First-principles data

ZnTe (zinc telluride) [R3m] by r2SCAN with spin-orbit coupling => Rashba contribution to the spin texture at the conduction band edge (r2SCAN) 0.00 %, valence-band-edge valley splitting calculated with r²SCAN 0.000 meV